[r²SCAN] DyTiGe (P4/nmm), dilute P solute (remark: it replaces Ge): E_sol at the solubility limit = 0.09 eV, ΔV = -5.8 Å³ per solute atom
[r2SCAN+rVV10] NiAs-type scandium monotelluride (P63/mmc, #194), dilute Al impurity (remark: it replaces Te): E_sol at the solubility limit = 0.59 eV, ΔV = -0.9 Å³ per solute atom